Simulation summary

BaCdTiSe₄ (space group P2₁/m, #11) was studied in DFT-r2SCAN, where its mean Cd-site bond distance (CN = 6) equals 2.899 Å.

Within r2SCAN+U, Cu₂V₃(P₅TeO₂₀)(PO₄) (space group P1, #1) is found to have a C45 of 0.4 GPa, a C46 of 7.1 GPa and a C56 of -0.3 GPa.

Within r2SCAN+rVV10 with HSE06 band edges, the Ba self-interstitial (Baᵢ) in BaAgAs (space group P6₃/mmc, #194) (Δμ at the growth limit of lowest defect ΔHf) is found to have a formation energy in the +2 charge state with the Fermi level at the valence band maximum of 3.77 eV, a formation energy in the +1 charge state with the Fermi level at the valence band maximum of 4.21 eV and a formation energy in the 0 charge state with the Fermi level at the valence band maximum of 4.88 eV.

Within DFT-r2SCAN, the (001) surface of LiAlGeO4 (space group P4122) is found to have a surface IP of 6.64 eV.

Within r2SCAN+rVV10, PdC₁₀N₂H₈I₂Cl₂ (space group P1̄, #2) is found to have a ΔE(VB1–VB2) of 0.34 eV.

Within DFT-r2SCAN, KGeON (space group Pca2₁, #29) is found to have a C44 of 26.6 GPa, a C55 of 60.9 GPa and a C66 of 18.1 GPa.

Within r2SCAN shifted to the HSE06 gap, Sr₂TbPaO₆ (space group P2₁/c, #14) is found to have a n(589 nm) nearly ⊥ ab of 1.91, a n (E ∥ b, λ = 589 nm) of 1.92 and a refractive index at 589 nm in a direction 9° from the a axis of 1.93.

titanium trichloride (space group P1̄, #2) was studied in r2SCAN+U+rVV10, where its E_exf equals 11.9 meV/Å^2, its exfoliation energy per atom equals 49 meV per atom, its ionisation energy I of the free-standing layer equals 6.64 eV and its electron affinity of the monolayer equals 4.85 eV.